Simulation summary

Crystal, Space group, System, Method, Remark, Result
In5GaSe6, "Cm, no. 8", -, r²SCAN+rVV10, doubtful: it includes the strain energy of another functional's geometry, ΔE_f -0.65 eV per atom
ZnBeS2, R3m, at 300 K, r2SCAN, -, third- to second-order force ratio F_3/F_2 in percent at classical thermal displacements 17; 100 × τ_4ph⁻¹/τ_total⁻¹ for heat-carrying modes 7; percent of lattice heat conduction due to interband phonon tunneling 0.00